Simulation summary

DFT-r2SCAN predicts that Ca$_3$MnNi$_8$ (No. 160) has a ρ$_{calc}$ of 6.13 g/cm3, a decomposition energy (negative if stable) of 13 meV per atom, a cohesive energy of 4.03 eV/atom and an electronic DOS g(E$_F$) of 0.69 per eV per atom. rigid-ion Morse (force field) predicts that MgZnGe$_2$O$_6$ (No. 146) has a frequency of the lowest Γ-point optical mode (negative values denote imaginary frequencies) of 168.9 1/cm. RPBE predicts that zinc-blende AlP (No. 216) has a computed band gap E$_g$ of 1.75 eV. In experiments on it, the band gap is 2.45 eV (300 K). PBE+D3(BJ) gives an atomically thin sheet of β-GaSe (No. 194) (1 layer thick) a cleavage energy E$_{cl}$ of 0.30 J m⁻².